| Formula | Symmetry | Functional | Result |
|---|---|---|---|
| C₉H₁₂Cl₂NO₄P | P1̄ | r2SCAN + SOC | spin splitting ΔE_VB 0.00 meV; valence-band spin-splitting strength α_v 0.00 eV Å; spin-splitting energy ΔE (CB) 0.00 meV; linear spin-splitting coefficient of the conduction band 0.00 eV Å |
| Ba₂NiZnN | P4/mmm | r2SCAN | calculated energy band gap 0.00 eV |
| Na₂Ni₂PaS₄ | C2/m | r2SCAN | total magnetic moment per atom 0.00 μ_B/atom |
| PrCu₃ScTc₃O₁₂ | P2/c | r2SCAN+U+rVV10 | ΔH_f -2.03 eV per atom |